compound  space group  case  method  cleavage energy E$_{cl}$ [J m-2]
ordered MgBr$_{0.5}$I$_{1.5}$  Pm  free-standing 2D crystal, 1L nanosheet  r2SCAN+D3(BJ)  0.18
indium monosulfide (InS)  R$\bar{3}$m  free-standing 2D crystal, 3-layer  PET-MAD-S 1.6+D3(BJ) (machine-learned potential)  0.32
ytterbium oxybromide (YbOBr)  P4/nmm  free-standing 2D crystal, 3-layer  HSE06+D3(BJ)  0.53
Mo$_{2}$W$_{3}$S$_{5}$Se$_{5}$  Cm  free-standing 2D crystal, 2-layer  MACE-MPA-0+D3(BJ) (machine-learned potential)  0.52